First-principles data

Task: estimate the r2SCAN meta-GGA result for monoclinic Ac2ScInS6 (actinium scandium indium sulfide) (space group P21/c).
Answer: EFG V_zz (Sc) 1.84 ×10²¹ V/m², Sc-site field-gradient asymmetry parameter 0.15, Sc quadrupolar coupling constant C_Q (absolute value) 9.81 MHz, highest zero-field quadrupole resonance frequency of the Sc nuclei 2.10 MHz, EFG V_zz (In) 5.15 ×10²¹ V/m² and In-site field-gradient asymmetry parameter 0.34